{"compound": "Rh5Ir", "space_group": "P4/mmm", "method": "MS-PBEl", "volume of the unit cell [Å³]": 82.21, "number of atoms in the cell": 6, "volume per atom [Å³]": 13.70}
{"compound": "Bi3O2S2I", "space_group": "P4nc", "method": "r²SCAN+D4", "cell volume V [Å³]": 1830, "number of formula units Z": 10}
{"compound": "ZrTiN2", "space_group": "P-6m2", "method": "PW91", "cell volume V (4 atoms) [Å³]": 43.38, "volume per atom [Å³]": 10.85}
{"compound": "SnMg3Pt3Sb", "space_group": "Pmm2, no. 25", "method": "GGA-PBE", "volume of the unit cell (Z = 1) [Å³]": 148.5, "volume per atom [Å³]": 18.57}
{"compound": "YMg2PO6", "space_group": "R3, no. 146", "method": "HSE06 hybrid DFT", "unit cell volume (hexagonal axes) [Å³]": 305.1, "number of atoms in the cell": 30}
{"compound": "Ag3Cr2O8", "space_group": "P21/c", "method": "r2SCAN meta-GGA", "unit cell volume (26 atoms) [Å³]": 376.2}
{"compound": "Ga2Ir2Y", "space_group": "I4/mmm, no. 139", "method": "r2SCAN meta-GGA", "unit cell volume (Z = 2) [Å³]": 177.1}
{"compound": "Pb3Hg", "space_group": "Pm-3m, no. 221", "method": "r2SCAN meta-GGA", "unit cell volume [Å³]": 117.6, "number of formula units Z": 1}
{"compound": "Ni4LuP2", "space_group": "P42/mnm, no. 136", "method": "r2SCAN meta-GGA", "conventional cell volume [Å³]": 173.3, "number of formula units Z": 2}
{"compound": "Hf3La4O12", "space_group": "R-3, no. 148", "method": "r2SCAN meta-GGA", "cell volume (hexagonal axes, 57 atoms) [Å³]": 773.0}
{"compound": "AlPdMgSc", "space_group": "F-43m, no. 216", "method": "GGA-PBEsol", "volume of the conventional unit cell (16 atoms) [Å³]": 267.8}
{"compound": "Ni6CoHf2", "space_group": "C2/m, no. 12", "method": "PET-OMat-S (machine-learned potential)", "cell volume V [Å³]": 227.5, "number of formula units Z": 2}
{"compound": "Sc4Cu4O4SSe3", "space_group": "P4mm", "method": "GGA-PBEsol", "unit cell volume [Å³]": 224.9, "number of atoms in the cell": 16, "volume per atom [Å³]": 14.06}
{"compound": "AlGaTe2", "space_group": "C2/c, no. 15", "method": "r2SCAN meta-GGA", "cell volume (64 atoms) [Å³]": 2132, "volume per atom [Å³]": 33.31}
{"compound": "SbNiO3", "space_group": "Pnma, no. 62", "method": "GGA-PBEsol", "remark": "not the ground state; doubtful", "unit-cell volume [Å³]": 212.1, "number of atoms in the cell": 20}
{"compound": "Ga2In2Ca5", "space_group": "Cmce, no. 64", "method": "r2SCAN meta-GGA", "cell volume [Å³]": 1058, "number of formula units Z": 4}
{"compound": "Pd3Ge", "space_group": "P63/mmc", "method": "HSE06 hybrid DFT", "conventional cell volume (Z = 2) [Å³]": 117.6}
{"compound": "petedunnite (CaZnSi2O6)", "space_group": "C2/c", "method": "HSEsol", "unit cell volume [Å³]": 435.6, "number of atoms in the cell": 40}
{"compound": "CaF2", "space_group": "Fm-3m", "method": "SevenNet-l3i5 (machine-learned potential)", "cell volume [Å³]": 167.4, "number of formula units Z": 4}
{"compound": "VCdCuO4", "space_group": "Cmcm, no. 63", "method": "r²SCAN-L", "cell volume (28 atoms) [Å³]": 356.0, "volume per atom [Å³]": 12.71}
{"compound": "Ru5FeMn2", "space_group": "P4/mmm, no. 123", "method": "r2SCAN meta-GGA", "unit-cell volume (Z = 1) [Å³]": 106.9}
{"compound": "cadmium thiogallate (CdGa2S4)", "method": "SCAN", "cell volume V (Z = 2) [Å³]": 317.4, "volume per atom [Å³]": 22.67}
{"compound": "Pb2NiF6", "space_group": "P-3m1", "method": "r2SCAN meta-GGA", "cell volume V [Å³]": 118.0, "number of atoms in the cell": 9}
{"compound": "LuDyNi12P7", "space_group": "P-6", "method": "GGA-PBE", "unit cell volume (Z = 1) [Å³]": 257.9}
{"compound": "Suzuki-type MgLi6Cl8", "method": "GGA-PBEsol", "cell volume V [Å³]": 1063, "number of formula units Z": 4}
{"compound": "RuIr", "space_group": "P-3m1", "method": "GGA-PBEsol", "unit-cell volume (4 atoms) [Å³]": 54.86, "volume per atom [Å³]": 13.72}
{"compound": "Ga2AlInO6", "space_group": "Cm, no. 8", "method": "SevenNet-0 (machine-learned potential)", "unit cell volume [Å³]": 229.4, "number of atoms in the cell": 20, "volume per atom [Å³]": 11.47}
{"compound": "KCu4P3", "space_group": "R-3m", "method": "MACE-MPA-0 (machine-learned potential)", "unit cell volume (hexagonal axes) [Å³]": 430.8, "number of atoms in the cell": 24}
{"compound": "PtIrLa3", "space_group": "C2/m, no. 12", "method": "MACE-MPA-0 (machine-learned potential)", "cell volume (Z = 4) [Å³]": 627.1}
{"compound": "lutetium tantalate (LuTaO4)", "space_group": "P-4m2, no. 115", "method": "GGA-PBE", "cell volume V (Z = 1) [Å³]": 67.09, "volume per atom [Å³]": 11.18}
{"compound": "tellurium tetrafluoride (TeF4)", "space_group": "P212121, no. 19", "method": "r²SCAN+rVV10", "cell volume V [Å³]": 283.0, "number of formula units Z": 4}
{"compound": "AgAu2", "space_group": "Pnma, no. 62", "method": "r²SCAN+SOC", "volume of the conventional unit cell [Å³]": 207.4, "number of formula units Z": 4}